First-principles data

We ran r2SCAN on Bi1 Ca2 O6 Ta1 in P2₁/m and found that its hull distance is 108 meV/atom, its cohesive energy is 5.86 eV atom⁻¹, its calculated density is 6.90 g/cm^3 and its ΔHf (incl. SOC) is -2.669 eV atom⁻¹.

When Bi1 Na2 Rb4 Sb1 in P6̄m2 is calculated with r2SCAN+rVV10, the hull distance is 1 meV/atom, the cohesive energy is 1.90 eV atom⁻¹, the calculated density is 3.60 g/cm^3 and the ΔHf (incl. SOC) is -0.526 eV atom⁻¹.

We ran r2SCAN+U on Li3WO4 in P-1 and found that its hull distance is 51 meV/atom and its calculated density is 6.19 g/cm^3.

When C₉H₁₄AgN₅S₃ in P6₃/m is calculated with r2SCAN+rVV10, the hull distance is 196 meV/atom, the cohesive energy is 4.37 eV atom⁻¹ and the calculated density is 2.11 g/cm^3.

When CsLa(SO₄)₂ (caesium lanthanum sulfate) in P2₁/c is calculated with r2SCAN, the hull distance is 0.0 meV/atom, the cohesive energy is 5.07 eV atom⁻¹ and the calculated density is 4.07 g/cm^3. In the lab, it shows a density of 4.13 g/cm³ (monoclinic, calculated from X-ray cell).

We ran r2SCAN on BaCuSi2P3 in P21/m and found that its hull distance is 8 meV/atom, its cohesive energy is 4.22 eV atom⁻¹ and its calculated density is 3.80 g/cm^3.

We ran r2SCAN+U on Cu1 Ni1 O6 Pt2 in Cmmm and found that its hull distance is 46 meV/atom, its calculated density is 9.59 g/cm^3 and its ΔHf (incl. SOC) is -0.819 eV atom⁻¹.

We ran r2SCAN+rVV10 on Ca2 Cl8 Na1 Sb1 in P2/m and found that its hull distance is 42 meV/atom, its cohesive energy is 3.66 eV atom⁻¹, its calculated density is 2.60 g/cm^3 and its ΔHf (incl. SOC) is -2.083 eV atom⁻¹.

We ran r2SCAN on F10 Fr1 La3 in Fm3̄m and found that its hull distance is 8 meV/atom, its calculated density is 5.73 g/cm^3 and its ΔHf (incl. SOC) is -4.258 eV atom⁻¹.

We ran r2SCAN+rVV10 on Al5 Cu1 Te8 in P4̄2m and found that its hull distance is 8 meV/atom, its cohesive energy is 3.55 eV atom⁻¹, its calculated density is 4.80 g/cm^3 and its ΔHf (incl. SOC) is -0.473 eV atom⁻¹.

When Np1 O9 Rb2 Si3 in P6₃/m is calculated with r2SCAN+U, the hull distance is 0.0 meV/atom and the calculated density is 4.44 g/cm^3.

When CH₈BLiN₂O in C2/c is calculated with r2SCAN+rVV10, the hull distance is 270 meV/atom, the cohesive energy is 3.84 eV atom⁻¹ and the calculated density is 1.14 g/cm^3.

We ran r2SCAN+rVV10 on Au1 In1 Se2 in C2 and found that its hull distance is 64 meV/atom, its cohesive energy is 3.34 eV atom⁻¹, its calculated density is 7.42 g/cm^3 and its ΔHf (incl. SOC) is -0.364 eV atom⁻¹.

We ran r2SCAN+U on Fe1 Na2 O8 P2 Zn1 in P2₁/c and found that its hull distance is 13 meV/atom and its calculated density is 3.87 g/cm^3.

When Al8 F1 O27 Ta6 in P1 is calculated with r2SCAN, the hull distance is 41 meV/atom, the cohesive energy is 6.83 eV atom⁻¹, the calculated density is 6.81 g/cm^3, the ΔHf (incl. SOC) is -3.159 eV atom⁻¹ and the SOC-corrected cohesive energy is 6.76 eV atom⁻¹.

We ran r2SCAN on Al1 Bi1 Ge1 O5 in Pbam and found that its hull distance is 13 meV/atom, its cohesive energy is 5.14 eV atom⁻¹, its calculated density is 7.19 g/cm^3 and its ΔHf (incl. SOC) is -2.080 eV atom⁻¹.